Formula & Space group & System & Theory & Result \\
\hline
IGZO (InGaZnO4) & P2/m & In vacancy (V(In)), alloy with ordered site occupancy & PBE0 & metastable (-1/-2) level relative to the valence band maximum 1.66 eV \\
Sc4Te3 & I-43d & (110) face & r2SCAN & workfunction 2.78 eV \\
Sr3Ga2P4 & C2/c & holes & HSE06 with spin–orbit coupling & maximum power factor per unit relaxation time (PF/τ) at 300 K 3.1 ×10¹⁰ W/(m K² s); maximum power factor per unit relaxation time (PF/τ) at 600 K 8.3 ×10¹⁰ W/(m K² s); maximum power factor per unit relaxation time (PF/τ) at 900 K 15 ×10¹⁰ W/(m K² s) \\
Tl2Ni(H2P2O7)2·2H2O & P-1 & - & r2SCAN+U+rVV10 & volume magnetization μ_0M 0.067 T \\
HfRuBi & F-43m & - & r2SCAN & bulk modulus K 139 GPa \\
YScOSe2 & P4/nmm & at 600 K & r2SCAN & median phonon group velocity (heat-carrying modes, minimum-κ direction) 1.9 km/s; median phonon scattering time for heat-carrying modes in the direction of poorest heat conduction 8.2 ps \\
GeS on SnS & - & - & r2SCAN+rVV10 with HSE06 band edges & conduction band offset E_c(GeS) − E_c(SnS) -0.0964 eV \\
cesium tetrachloroaurate (CsAuCl4) & C2/c & electron carriers & r2SCAN with spin–orbit coupling & absolute Seebeck coefficient S(T = 600 K) at doping level N = 1e+18 cm⁻³ -743 μV/K; absolute Seebeck coefficient S(T = 600 K) at doping level N = 1e+19 cm⁻³ -544 μV/K; absolute Seebeck coefficient S(T = 600 K) at doping level N = 1e+20 cm⁻³ -346 μV/K; absolute Seebeck coefficient S(T = 600 K) at doping level N = 1e+21 cm⁻³ -143 μV/K \\
Hf2ZrN & Cmmm & - & HISS & lowest ω_opt(Γ) (< 0 if imaginary) 115.0 cm-1 \\
Tl3IrF7 & Cm & - & r2SCAN+rVV10 & electron density-of-states effective mass 24 m_e; effective DOS N_c (T = 300 K) 3e+21 cm^-3; gap to the next-higher conduction band in the same spin channel 2.35 eV; m_h* 3.5 m_e; m_dh* 2.9 m_e; effective density of states in the valence band at 300 K 1.3e+20 cm^-3 \\
ScZr3N & Pm-3m & - & PBEsol & shear modulus 69 GPa; elastic modulus 177 GPa \\
Tl4GeS4 & Cc & - & r2SCAN and r2SCAN+rVV10 & ω_LO,max 391 cm-1 \\